{"compound": "Rb3Mo2Cl9", "space_group": "P63/mmc", "method": "HSE06 hybrid DFT", "maximum absolute local magnetic moment on Mo (atomic-sphere integration) [Bohr magnetons]": 1.96}
{"compound": "YMnCrO6", "space_group": "P-31c", "method": "HSE06 hybrid DFT", "maximum absolute local magnetic moment on Mn (atomic-sphere integration) [Bohr magnetons]": 2.59, "maximum absolute local magnetic moment on Cr (atomic-sphere integration) [Bohr magnetons]": 1.04}
{"compound": "Mg6NiCrO8", "space_group": "P4/mmm", "method": "HSE06 hybrid DFT", "maximum absolute local magnetic moment on Cr (atomic-sphere integration) [Bohr magnetons]": 3.14, "maximum absolute local magnetic moment on Ni (atomic-sphere integration) [Bohr magnetons]": 1.64}
{"compound": "CoPa2MoO8", "space_group": "I-4", "method": "HSE06 hybrid DFT", "maximum absolute local magnetic moment on Co (atomic-sphere integration) [Bohr magnetons]": 2.61, "maximum absolute local magnetic moment on Mo (atomic-sphere integration) [Bohr magnetons]": 1.06}
{"compound": "FeSbO2", "space_group": "R-3m", "method": "HSE06 hybrid DFT", "maximum absolute local magnetic moment on Fe (atomic-sphere integration) [Bohr magnetons]": 3.96, "maximum absolute local magnetic moment on O (atomic-sphere integration) [Bohr magnetons]": 0.22}